r²SCAN predicts that monoclinic V5Pt in C2/m has an E_hull of 50 meV per atom, an E_coh per atom of 5.16 eV/atom, a DOS at E_F of 0.65 per eV per atom, a Sommerfeld constant without mass enhancement of 9.12 mJ/(mol K²), a crystal density of 9.26 g/cm3 and an energy of formation including the spin-orbit interaction of -0.327 eV/atom.

r²SCAN+rVV10 gives amorphous tin-antimony-selenium (7 at.% Sn, 55 at.% Sb and 38 at.% Se) (remark: a learned potential made the glass) a vibrational entropy at 300 K of 5.62 k_B per atom and a zero-point energy of 19.8 meV per atom.